First-principles data

BiAuO<sub>2</sub> (space group No. 11) was studied in DFT-r2SCAN, where its ε<sub>∞</sub> equals 6.70, its vibrational part of the static dielectric constant equals 20.1, its index of refraction equals 2.59, its double refraction equals 0.185, its optical reflectivity at photon energies below E<sub>g</sub> equals 0.196 and its α<sub>el</sub> equals 11.0 Å³ per formula unit. SiGe (space group No. 44) (-2.4% biaxial strain in the (001) plane) was studied in evGW0@r2SCAN, where its computed E<sub>gap</sub> equals 0.4 eV. In the lab, Si0.5Ge0.5 (alloy, amorphous) shows an optical gap of 1.45 eV (film, hydrogenated a-Si,Ge:H, about 50 at.% Ge, glow discharge, Tauc plot). The point defect S<sub>Cl</sub> in C<sub>21</sub>H<sub>14</sub>BrClN<sub>2</sub> (space group No. 2) was studied in DD-RSH-CAM (remark: further charges may be stable), where its ε(0/-) − E<sub>v</sub> equals 3.02 eV and its E<sub>c</sub> − ε(0/-) equals 2.35 eV. Within DFT-HSE06, Ba<sub>5</sub>SSe<sub>4</sub> (space group No. 71) is found to have a computed E<sub>gap</sub> of 2.9 eV. HfTaO<sub>4</sub> (space group No. 109) was studied in PBEsol+SOC, where its computed E<sub>gap</sub> equals 0.0 eV. SrPdCuAs<sub>2</sub> (space group No. 119) was studied in DFT-r2SCAN, where its volumetric mass density equals 7.00 g/cm^3. The (011) surface of AgAsS (space group Pnma) was studied in r2SCAN+rVV10, where its surface energy per unit area equals 0.5 J/m². NaP4N7 (space group C2/c) was studied in DFT-r2SCAN, where its dominant Raman mode frequency equals 501 1/cm, its integrated intensity of the strongest Raman line as a percentage of the total equals 20, its Raman scattering efficiency S of the strongest mode equals 70 ×10⁻⁹ per cm per sr, its total Raman scattering efficiency equals 350 ×10⁻⁹ per cm per sr and its average ion-clamped dielectric constant equals 3.94.